DFT results

When Be2HgZnSe4 (beryllium mercury zinc selenide) (space group Cm, #8) is calculated with r2SCAN meta-GGA, the conventional cell volume is 342.3 Å³, the number of atoms in the cell is 16 and the volume per atom is 21.39 Å³. We ran r2SCAN+rVV10 on Na2CuSbSe4 (space group I-42m) and found that its conventional cell volume (16 atoms) is 442.4 Å³. We ran DFT (PBEsol) on double perovskite lanthanum cobalt manganese oxide (space group P2_1/c, #14) and found that its conventional cell volume (Z = 2) is 226.5 Å³. We ran SevenNet-0 (machine-learned potential) on half-Heusler TiNiSn (space group F-43m) and found that its conventional cell volume (Z = 4) is 210.4 Å³ and its volume per atom is 17.53 Å³. We ran r2SCAN+rVV10 on zinc-blende indium monoantimonide (space group F-43m, #216) and found that its unit cell volume is 277.4 Å³ and its number of atoms in the cell is 8. When Bi2Sb2STe5 (space group Pm, #6) is calculated with PBE+D3(BJ), the unit-cell volume (10 atoms) is 312.5 Å³ and the volume per atom is 31.25 Å³. We ran r2SCAN meta-GGA on TlInO3 (thallium indium oxide) (space group R-3, #148) and found that its unit cell volume (hexagonal axes, 30 atoms) is 406.5 Å³. We ran rMS-RPBEl on the Ir-Co compound IrCo3 (space group Pm-3m, #221) and found that its unit cell volume is 47.70 Å³ and its number of atoms in the cell is 4. When Hf2ZrTaW4Si4 (space group Amm2, #38) is calculated with DFT (PBEsol), the cell volume (Z = 2) is 376.6 Å³ and the volume per atom is 15.69 Å³. We ran DFT (PBEsol) on RbCsI2O6 (space group Pm, #6) and found that its unit cell volume (10 atoms) is 188.2 Å³. We ran r2SCAN meta-GGA on Sr2MnSbO6 (space group I4/m, #87) and found that its volume of the unit cell is 249.0 Å³, its number of atoms in the cell is 20 and its volume per atom is 12.45 Å³. We ran optB88-vdW on ZrTiS2Se2 (space group Pm, #6) and found that its unit cell volume is 136.7 Å³, its number of formula units Z is 1 and its volume per atom is 22.78 Å³.